Ba2GaPSn [P21/m] / r2SCAN + spin-orbit coupling (remark: The undoped crystal's own electrons and holes change the coefficient by 10 μV/K or more up to 10¹⁹ per cm³ at 300 K, up to 10²⁰ at 600 K and up to 10²⁰ at 900 K, and the second set's often at heavier doping and lower temperature too. Those values hang on the gap, and on giving electrons and holes the same relaxation time. r2SCAN usually makes a gap too narrow. HSE06 gives these bands a gap of 0.25 eV) / intrinsic electron or hole concentration at room temperature 7.5e+18 per cm³ / intrinsic electron or hole concentration at 600 K 3.2e+19 per cm³ / intrinsic electron or hole concentration at 900 K 7.5e+19 per cm³
C6H12As2O8 [P-1] / rVV10 / Voigt–Reuss–Hill shear modulus 6.11 GPa / Hill Young's modulus EH 15.91 GPa / polycrystalline Poisson's ratio ν (Hill average) 0.302
CaCu3Ga2O12Ru2 [C2/m] / HSE06 / calculated Eg (direct) 1.23 eV
MnNi6Ga [P4/mmm], -1.6% uniaxial strain along [001] / PBEsol / energy difference ΔE with respect to the unstrained lattice 1.283 meV atom⁻¹ / uniaxial stress σ (positive in tension) -2.273 GPa
TaNiGe [P-62m], neutral Ni-on-Ge antisite (next to 6 Ni and 3 Ta), 27-atom cell, from the pure elements / r²SCAN / formation energy E_f 0.1 eV
α-GaF3(10-14)/cubic PbTe(100) junction / r2SCAN+rVV10 with HSE06 band edges / valence band step from PbTe to GaF3 -8.11 eV
ZrSiCSn [P3m1] / MACE-MPA-0 (machine-learned potential) / lowest zone-center optical phonon frequency (negative if imaginary) 35.27 1/cm
N4ScTi3 [Cmmm] / r²SCAN / width of the photon-energy range with hyperbolic dispersion 0.00 eV / absorptive part ε2 of the interband dielectric function averaged from 800 to 2500 nm 9.8
LaSiP [Cmcm] / r²SCAN / ε1 at 633 nm 9.2 / imaginary dielectric function ε2(633 nm) 7.6
kermesite (antimony oxysulfide), vanadium replacing Sb, 2i site at (0.04, 0.67, 0.13) / r2SCAN+rVV10 with HSE06 band edges (remark: further charges may be stable) / ZPL (h⁺ capture at q = 0) 1.05 eV / relaxation energy for hole capture in charge state 0 0.63 eV / average phonon energy ⟨ħω⟩ for hole trapping at a defect of charge 0 51 meV / lower bound on the HR factor for hole capture at charge 0 12.3
Mo6Nb2VW3 [Immm] / r²SCAN / width of the photon-energy range with hyperbolic dispersion 0.00 eV / absorptive part ε2 of the interband dielectric function averaged from 800 to 2500 nm 36
GeIn2N4Zn [I-42m] / the study of doping limits (r2SCAN, against HSE06's band edges) / p-type doping limit relative to the valence band maximum 1.41 eV / EC − EF at the n-type doping limit -1.32 eV / higher of the two doping limits, each measured into the gap from its band edge 1.41 eV